First-principles data

crystal, space group, functional, remark, result
monoclinic BiGaTe, "Cm, No. 8", r2SCAN and r2SCAN+rVV10, signs depend on the cell's orientation, electro-optic coefficient r11 5.38 pm/V; electro-optic coefficient r31 2.26 pm/V; electro-optic coefficient r13 1.82 pm/V; electro-optic coefficient r62 -1.63 pm/V; electro-optic coefficient r51 1.38 pm/V; electro-optic coefficient r23 1.35 pm/V
rhombohedral CaLa2HfO6, "R3, No. 146", DFT-r2SCAN, signs depend on the cell's orientation, electro-optic coefficient r13 -3.95 pm/V; electro-optic coefficient r11 -1.37 pm/V; electro-optic coefficient r22 -1.21 pm/V; electro-optic coefficient r33 0.52 pm/V; electro-optic coefficient r51 -0.43 pm/V; electro-optic coefficient r41 0.10 pm/V
Ag4HgGe2S7, Cc, DFT-r2SCAN, signs depend on the cell's orientation, electro-optic coefficient r33 12.2 pm/V; electro-optic coefficient r21 4.56 pm/V; electro-optic coefficient r62 3.93 pm/V; electro-optic coefficient r51 -3.20 pm/V; electro-optic coefficient r13 -2.75 pm/V; electro-optic coefficient r23 1.98 pm/V
TiP2S6, Fdd2, r2SCAN and r2SCAN+rVV10, signs depend on the cell's orientation, electro-optic coefficient r23 9.17 pm/V; electro-optic coefficient r33 -8.52 pm/V; electro-optic coefficient r42 6.60 pm/V; electro-optic coefficient r13 4.91 pm/V; electro-optic coefficient r51 1.76 pm/V
monoclinic AuGeP, "C2, No. 5", DFT-r2SCAN, signs depend on the cell's orientation, electro-optic coefficient r41 -0.38 pm/V; electro-optic coefficient r52 -0.30 pm/V
monoclinic B3AsO6, "C2, No. 5", DFT-r2SCAN, signs depend on the cell's orientation, electro-optic coefficient r22 -0.67 pm/V; electro-optic coefficient r52 0.58 pm/V
monoclinic PZT 50/50, "Cm, No. 8", DFT-r2SCAN, signs depend on the cell's orientation, electro-optic coefficient r53 25.2 pm/V; electro-optic coefficient r33 -11.9 pm/V; electro-optic coefficient r11 9.92 pm/V; electro-optic coefficient r23 -7.78 pm/V; electro-optic coefficient r13 5.15 pm/V; electro-optic coefficient r31 4.69 pm/V
triclinic SbSeS5, "P1, No. 1", r2SCAN and r2SCAN+rVV10, signs depend on the cell's orientation, electro-optic coefficient r13 -1.60 pm/V; electro-optic coefficient r63 1.31 pm/V; electro-optic coefficient r51 -1.24 pm/V; electro-optic coefficient r62 1.07 pm/V; electro-optic coefficient r12 -0.14 pm/V; electro-optic coefficient r61 -0.02 pm/V
triclinic Sr6Nb2O11, "P1, No. 1", DFT-r2SCAN, signs depend on the cell's orientation, electro-optic coefficient r31 0.06 pm/V; electro-optic coefficient r53 -0.05 pm/V; electro-optic coefficient r51 0.03 pm/V; electro-optic coefficient r33 -0.02 pm/V; electro-optic coefficient r42 0.01 pm/V; electro-optic coefficient r63 0.00 pm/V
rhombohedral LaBiO3, "R3c, No. 161", DFT-r2SCAN, signs depend on the cell's orientation, electro-optic coefficient r33 -9.51 pm/V; electro-optic coefficient r13 -6.97 pm/V; electro-optic coefficient r51 -6.96 pm/V; electro-optic coefficient r22 -3.87 pm/V
K2Sn2O3, I213, DFT-r2SCAN, signs depend on the cell's orientation, electro-optic coefficient r41 0.46 pm/V
monoclinic C4H12AgNS5, "Cc, No. 9", r2SCAN and r2SCAN+rVV10, signs depend on the cell's orientation, electro-optic coefficient r42 0.60 pm/V; electro-optic coefficient r51 -0.47 pm/V; electro-optic coefficient r13 -0.38 pm/V; electro-optic coefficient r62 -0.10 pm/V
TaTeO5, P1, DFT-r2SCAN, signs depend on the cell's orientation, electro-optic coefficient r13 3.36 pm/V; electro-optic coefficient r12 -3.07 pm/V; electro-optic coefficient r61 -2.57 pm/V; electro-optic coefficient r23 2.53 pm/V; electro-optic coefficient r22 -2.21 pm/V; electro-optic coefficient r51 2.02 pm/V
ZnIn2Te2S2, P1, r2SCAN and r2SCAN+rVV10, signs depend on the cell's orientation, electro-optic coefficient r63 -4.84 pm/V; electro-optic coefficient r52 -4.32 pm/V; electro-optic coefficient r41 -4.18 pm/V; electro-optic coefficient r43 1.70 pm/V; electro-optic coefficient r32 1.47 pm/V; electro-optic coefficient r33 1.46 pm/V
barium tetragermanate-type BaSi4O9, "P321, No. 150", DFT-r2SCAN, signs depend on the cell's orientation, electro-optic coefficient r11 0.90 pm/V; electro-optic coefficient r41 -0.07 pm/V
trigonal Mo3Se2S4, "P3m1, No. 156", r2SCAN and r2SCAN+rVV10, signs depend on the cell's orientation, electro-optic coefficient r33 1.21 pm/V; electro-optic coefficient r51 -0.23 pm/V; electro-optic coefficient r13 -0.07 pm/V; electro-optic coefficient r22 -0.01 pm/V